Mg4In5Sn2 (P2/m) by DFT-r2SCAN => nearest-neighbour In–Sn distance 3.03 Å, smallest indium–indium separation d_min 3.04 Å, nearest-neighbour Mg–In distance 3.06 Å
F6IrRu (No. 149) by DFT-r2SCAN => cohesive energy including spin-orbit coupling 3.92 eV per atom
HfAlSe (P4/nmm) by DFT-HSE06 => min. optical phonon freq. at Γ (imag. as negative) 86.03 cm^-1
Au4Cu4Zn3 (No. 71) by DFT-r2SCAN => absorptive part of the interband relative permittivity at 3 eV 7.1, absorptive part of the interband relative permittivity at 5 eV 5.0